Computed values

Task: estimate the PBE+D3(BJ) result for Mo3ReS4Se4 [P3m1].
Answer: cell volume 218.9 Å³ and number of formula units Z 1

Q: What does DFT (PBEsol) give for LiAu5 [F-43m]?
A: The cell volume (24 atoms) is 442.1 Å³ and the volume per atom is 18.42 Å³.

Task: estimate the r2SCAN+U+rVV10 result for Rb2CdCrCl6 [I4/mmm].
Answer: cell volume 528.4 Å³ and number of formula units Z 2

Task: estimate the SevenNet-l3i5 (machine-learned potential) result for Fe4PdMn4 [I4/mmm].
Answer: cell volume 202.5 Å³, number of formula units Z 2 and volume per atom 11.25 Å³

Task: estimate the r2SCAN meta-GGA result for AgCr2S4 [C2/m].
Answer: cell volume 257.5 Å³ and number of atoms in the cell 14

Task: estimate the MACE-MPA-0 (machine-learned potential) result for Ba2SiO4 [Fddd].
Answer: cell volume (56 atoms) 1019 Å³ and volume per atom 18.20 Å³

Q: What does optB88-vdW give for ScTi2InC [P4/mmm]?
A: The cell volume is 81.78 Å³, the number of atoms in the cell is 5 and the volume per atom is 16.36 Å³.

Task: estimate the DFT (PBEsol) result for Ti3ZnAl2 [P4/mmm].
Answer: cell volume (Z = 1) 92.62 Å³ and volume per atom 15.44 Å³

Q: What does HSE06 hybrid DFT give for Cs2AgFeCl6 double perovskite?
A: The cell volume (40 atoms) is 1118 Å³.

Q: What does r2SCAN meta-GGA give for CaTi5Pd2 [P4/mmm]?
A: The cell volume is 145.2 Å³ and the number of atoms in the cell is 8.

Task: estimate the r2SCAN meta-GGA result for Hf3Os2Au2 [I4/mmm].
Answer: cell volume (Z = 2) 245.8 Å³

Task: estimate the DFT-LDA result for Ge3Sn4 [R3m].
Answer: cell volume (hexagonal axes, 42 atoms) 1181 Å³ and volume per atom 28.12 Å³

Q: What does MACE-MPA-0 (machine-learned potential) give for Ca4MgZnO6 [C2/m]?
A: The cell volume is 303.2 Å³ and the number of formula units Z is 2.

Task: estimate the PBE+U result for EuCrSb3 [Pbcm].
Answer: cell volume 522.2 Å³ and number of atoms in the cell 20

Task: estimate the r2SCAN meta-GGA result for RhSn2 [I4/mcm].
Answer: cell volume (Z = 4) 236.4 Å³ and volume per atom 19.70 Å³

Q: What does DFT (PBE) give for AgCu3Al [R3m]?
A: The cell volume (hexagonal axes) is 209.6 Å³, the number of formula units Z is 3 and the volume per atom is 13.97 Å³.